Calculated properties

Task: estimate the r²SCAN+rVV10 result for barium antimonide (Ba5Sb3) (P63/mcm).
Answer: interstitial electron count per f.u. 0.30

Q: What does r2SCAN give for C15b AuBe5?
A: The interstitial electron count per f.u. is 3.89.

Task: estimate the r2SCAN result for cerium magnesium carbide (Ce6Mg23C) (Fm-3m).
Answer: interstitial electron count per f.u. 0.48

Task: estimate the r2SCAN result for barium manganese nitride (Ba3MnN3) (P63/m).
Answer: interstitial electron count per f.u. 0.15

Q: What does r2SCAN give for Ca3Ge2 (P4/mbm)?
A: The interstitial electron count per f.u. is 0.17.